Within HSE06, a lithium dopant on a magnesium site (Li_Mg) in MgHg3Se4 in P-43m is found to have an ε(+/-) − E_v of 0.24 eV and an E_c − ε(+/-) of 0.53 eV.

Within r2SCAN+SOC, SrZr6O2F22 in P63mc is found to have a valence-band spin-splitting energy of 0.00 meV and an energy separation of the spin-split conduction bands of 0.00 meV.

A neutral oxygen vacancy (V_O) (on the site with bonds of Al 1.75, Al 1.87, Al 1.87 Å) in θ-Al2O3 (neutral charge state) was studied in CCSD(T) embedded in RPA+ (remark: this method missed its lab check), where its formation energy referenced to half an isolated O2 molecule equals 7.36 eV.

LiPa2TaO8 in Cmmm was studied in r2SCAN shifted to the HSE06 gap, where its static index of refraction (electronic only) equals 2.08, its electronic dielectric constant equals 4.33, its refractive index at 589 nm equals 2.13, its birefringence in the long-wavelength limit equals 0.182, its optical birefringence at 589 nm equals 0.195 and its reciprocal dispersive power equals 29.

ScCo2Sn in Fm-3m was studied in PBEsol, where its lowest optical-branch frequency at the BZ center (negative for an imaginary mode) equals 186.2 1/cm.

Electrons in MgAl2O4 in Cmcm was studied in r2SCAN+SOC, where its thermoelectric power (TEP) at 600 K with doping of 1e+18 per cubic centimetre equals -460 μV K⁻¹, its thermoelectric power (TEP) at 600 K with doping of 1e+19 per cubic centimetre equals -266 μV K⁻¹ and its thermoelectric power (TEP) at 600 K with doping of 1e+20 per cubic centimetre equals -101 μV K⁻¹.

Ba2SrCaS4 in P2/m was studied in r2SCAN+rVV10 and r2SCAN, where its hole Fröhlich parameter α_h equals 2.50, its polaronic binding energy of a hole equals 90 meV, its polaron effective mass m_p* (holes) equals 1.3 m0 and its averaged LO-phonon energy E_LO equals 35 meV.

Within r2SCAN, Y2Ag3BiS6 in C2/m is found to have a ratio of bulk modulus to shear modulus of 4.35, a longitudinal sound velocity of 3.93 km/s, a v_t of 1.65 km/s, an average sound speed v_avg of 1.87 km/s, a Debye temperature (Θ_D) of 199 K and a lower limit of lattice thermal conductivity of 0.52 W/(m K).

Electrons in Ag5BiSe4 in Immm was studied in r2SCAN+SOC (remark: The undoped crystal's own electrons and holes change the coefficient by 10 μV/K or more up to 10¹⁹ per cm³ at 300 K, up to 10²⁰ at 600 K and up to 10²⁰ at 900 K, and the second set's often at heavier doping and lower temperature too. Those values hang on the gap, and on giving electrons and holes the same relaxation time. r2SCAN usually makes a gap too narrow. HSE06 gives these bands a gap of 0.43 eV), where its thermoelectric power (TEP) at 900 K with doping of 1e+18 per cubic centimetre equals -20 μV K⁻¹, its thermoelectric power (TEP) at 900 K with doping of 1e+19 per cubic centimetre equals -30 μV K⁻¹, its thermoelectric power (TEP) at 900 K with doping of 1e+20 per cubic centimetre equals -105 μV K⁻¹ and its thermoelectric power (TEP) at 900 K with doping of 1e+21 per cubic centimetre equals -89 μV K⁻¹.

Within r2SCAN, La3CuGeS7 in P63 is found to have an effective mass of holes in the a–b plane of 1.8 m0 and a c-axis hole effective mass of 7.5 m0.

C3H7O2N in P-1 was studied in r2SCAN+rVV10, where its ⟨q_Bader⟩(C) equals 0.87 e, its ⟨q_Bader⟩(H) equals 0.17 e, its ⟨q_Bader⟩(O) equals -1.23 e and its ⟨q_Bader⟩(N) equals -1.33 e.

The (110) surface of HfZrAg in I4mm (11.3 Å film) was studied in r2SCAN, where its mean density of states in a window of roughly ±0.2 eV centred on E_F equals 1.083 states/eV per atom.